First-principles data

Calculations on SnSr₃Te₄ (space group Cmmm) with a learned potential, harmonic, on a structure that the potential relaxed and DFT didn't yield a lowest zone-center optical phonon frequency (MLIP, imaginary shown as negative) of 43 cm-1, a highest Γ-point phonon frequency without LO-TO splitting (machine-learning potential) of 152 cm-1, a lowest cell-doubling zone-boundary phonon frequency (MLIP, imaginary modes shown as negative) of 35 cm-1, a largest imaginary phonon frequency from a machine-learning potential (given as negative, 0 if none) of 0 cm-1, a maximum phonon frequency (machine-learning potential) of 167 cm-1 and a first moment of the normalised phonon DOS from a machine-learned potential of 93 cm-1.
Calculations on La₂Pd₂S₅ (space group P4₂/m) with PET-MAD, harmonic, on a structure that the potential relaxed and DFT didn't yield a lowest zone-center optical phonon frequency (MLIP, imaginary shown as negative) of 60 cm-1, a highest Γ-point phonon frequency without LO-TO splitting (machine-learning potential) of 347 cm-1, a lowest cell-doubling zone-boundary phonon frequency (MLIP, imaginary modes shown as negative) of 24 cm-1, a largest imaginary phonon frequency from a machine-learning potential (given as negative, 0 if none) of 0 cm-1, a maximum phonon frequency (machine-learning potential) of 347 cm-1 and a first moment of the normalised phonon DOS from a machine-learned potential of 190 cm-1.